formula  space group  method  result
lutetium palladium silicide (LuPd2Si2)  #139  r²SCAN  optical absorption per unit volume of a small spherical particle in water between 400 and 700 nm 26 μm²/μm³; optical absorption per unit volume of a small spherical particle in water between 700 and 1350 nm 5.5 μm²/μm³
barium calcium vanadium oxide (BaCa2V2O8)  #148  r2SCAN + spin-orbit coupling  spin splitting ΔE_VB 0.00 meV; valence-band linear Rashba/Dresselhaus spin-splitting coefficient 0.00 eV Å; conduction-band spin splitting 0.00 meV; spin-splitting coefficient α for conduction electrons 0.00 eV Å